Calculated properties

## Nb2S9 (niobium sulfide) [No. 2], Br incorporated on the S sublattice, site 2i at 0.4 0.09 0.21, in the growth that favours it most
r²SCAN+rVV10 with HSE06 band edges results
formation energy with Fermi level in mid gap: 0.68 eV

## BaSrZn2O2Se2 [No. 156], Zn vacancy defect, site 1c at 2/3 1/3 0.77
hybrid DFT (HSE06) results
transition level above valence band (+4/+3): 0.05 eV
transition level below conduction band (+4/+3): 3.09 eV
transition level above valence band (+3/+2): 0.15 eV
transition level below conduction band (+3/+2): 2.99 eV
transition level above valence band (+2/0): 0.74 eV
transition level below conduction band (+2/0): 2.40 eV

## CuAl2PN4 [No. 62], (100) facet
DFT (r2SCAN) results
surface energy: 1.9 J/m2

## Y3Mg3PtAl2 intermetallic [No. 189]
DFT (r2SCAN) results
mean Bader charge (Y): 1.51 e
mean Bader charge (Mg): 1.38 e
mean Bader charge (Pt): -3.59 e
mean Bader charge (Al): -2.54 e

## BaSr3O4 (barium strontium oxide) [No. 148], temperature: 300
DFT (r2SCAN) results
share of the heat-carrying phonons' scattering that is by four-phonon collisions at 300 K by the Boltzmann equation in r2SCAN: 7.5 %
free path beyond which half of the heat is carried at 300 K by the Boltzmann equation in r2SCAN: 70.0 nm

## Ca4BiPO [No. 107]
DFT (r2SCAN) results
highest polar longitudinal frequency: 418 cm-1

## SrNiSi3 (strontium nickel silicide) [No. 107]
isotropic Eliashberg theory in r²SCAN results
superconducting temperature by isotropic Eliashberg theory in r2SCAN, with any correction for spin-orbit coupling: 0.8 K

## Lu2PuO6 (lutetium plutonium oxide) [No. 71]
DFT (r2SCAN) results
energy above hull: 45 meV/atom
cohesive energy: 6.55 eV/atom
density: 10.62 g/cm³
formation energy with spin-orbit coupling: -3.380 eV/atom

## Rb4Ni3F10 (rubidium nickel fluoride) [No. 139]
r²SCAN+U results
formation energy: -2.7 eV/atom

## Mn3Rh4Ge (manganese rhodium germanide) [No. 139]
DFT (r2SCAN) results
log moment slope with log volume: 0.39
hydrostatic bulk modulus: 187 GPa

## FePt2O6 (iron platinum oxide) [No. 162]
DFT (r2SCAN) results
nearest neighbours (Pt–O): 1.99 Å
nearest neighbours (Fe–O): 2.04 Å

## ZrW2 contact on 6H-SiC(0001)
DFT (r2SCAN) results
interface energy: 0.60 J/m²

## KFeScS3 (potassium iron scandium sulfide) [No. 11]
r²SCAN shifted to the HSE06 gap results
computed onset above band gap: 0.01 eV
onset of direct absorption at 10 per μm: 1.73 eV
direct absorption at 589 nm: 8.4 per μm
efficiency of an ideal solar cell 0.5 μm thick by direct absorption: 27.3 %

## C40 niobium disilicide [No. 180]
DFT (r2SCAN) results
formation energy: -0.5 eV/atom
experiment: formation enthalpy -138.1 kJ/mol (hexagonal, 298 K)

## CsCo2Cl6 (cesium cobalt chloride) [No. 12]
r²SCAN+U+rVV10 results
mean Bader basin volume (Cs): 36.1 Å³
mean Bader basin volume (Co): 10.5 Å³
mean Bader basin volume (Cl): 28.1 Å³

## TiNi2Pb intermetallic [No. 225]
MACE-MPA-0 (machine-learned potential) results
lowest optical phonon at the zone centre (negative if imaginary): 91.74 cm⁻¹

## TlGd(CO3)2 [No. 15]
DFT (r2SCAN) results
energy above hull: 0.0 meV/atom
cohesive energy: 5.90 eV/atom
density: 5.77 g/cm³
formation energy with spin-orbit coupling: -2.039 eV/atom

## UCl2F2 [No. 12]
r²SCAN+rVV10 results
other spins edge below the valence band top: 2.19 eV
other spins edge above the conduction band bottom: 0.61 eV

## GdScSi (gadolinium scandium silicide) [No. 139]
DFT (r2SCAN) results
permittivity at 633 nm (ε1): 4.3
permittivity at 633 nm (ε2): 21

## titanium nitride (001) covered by aluminum(111)
r²SCAN+rVV10 results
spacing: 2.43 Å

## A15 Ta3Sn, Sb incorporated on the Sn sublattice, 1 in 16
DFT (r2SCAN) results
substitution energy: -0.3 eV

## amorphous (La0.84Al0.16)2O3
r²SCAN with HSE06's shift results
remark: a learned potential made the glass
computed Tauc gap: 4.968 eV
refractive index at 633 nm: 2.030

## nitratine (sodium nitrate) [No. 167], holes
r²SCAN with spin–orbit coupling results
remark: The holes are so heavy that they may hop rather than move in bands, which the calculation assumes
highest power factor over relaxation time (300 K): 27 ×10¹⁰ W/(m K² s)
highest power factor over relaxation time (600 K): 28 ×10¹⁰ W/(m K² s)
highest power factor over relaxation time (900 K): 25 ×10¹⁰ W/(m K² s)

## HfTa3CN3 [No. 38]
SevenNet-l3i5 (machine-learned potential) results
remark: without LO-TO splitting
highest zone-center phonon frequency: 648 cm-1

## Ba2AuAs2 (barium gold arsenide) [No. 12]
r²SCAN+rVV10 results
shear modulus: 27.9 GPa
Young's modulus: 70.7 GPa
Poisson ratio: 0.27
density: 7.02 g/cm³
hydrostatic bulk modulus: 49.8 GPa
universal anisotropy index: 0.36

## Mg2Ag3Ga intermetallic [No. 65]
DFT (r2SCAN) results
absorption of a small sphere in water (400 to 700 nm): 13 μm²/μm³
absorption of a small sphere in water (700 to 1350 nm): 2.8 μm²/μm³

## Fe6Co intermetallic, (11-20)-oriented film, about 10 Å thick ({321} on the underlying cubic axes), with Ru for the outermost Fe
DFT (r2SCAN) results
net magnetic moment: 2.4 μB/atom

## Ta4Nb3Sn intermetallic [No. 123]
DFT (r2SCAN) results
volume: 18 Å³/atom

## CaCuAl3 intermetallic [No. 62]
DFT (r2SCAN) results
interband ε2 (0.5 eV): 41
interband ε2 (0.75 eV): 45
interband ε2 (1 eV): 31
interband ε2 (1.25 eV): 27
interband ε2 (1.5 eV): 34
interband ε2 (2 eV): 32

## AgSiTeO6 [No. 15]
DFT (r2SCAN) results
volume: 11 Å³/atom

## B6N3As2Sb [Cm]
PET-MAD-S 1.6 (machine-learned potential) results
volume: 10 Å³/atom

## BaCdAsF [No. 129], -1.5% uniaxial strain along [001]
DFT (r2SCAN) results
mean electron effective mass: 0.25 m_e